GGA-PBEsol run on Hg3Zn2S2Te3 in No. 44 finished: unit cell volume = 555.9 Å³, number of atoms in the cell = 20
HSE run on IrGe2 in No. 58 finished: unit cell volume = 101.8 Å³, number of atoms in the cell = 6
rVV10 run on C4H8N3O4As in No. 1 finished: unit cell volume (20 atoms) = 194.0 Å³
r²SCAN run on SrLaBS4 in P21/m finished: cell volume V (14 atoms) = 309.5 Å³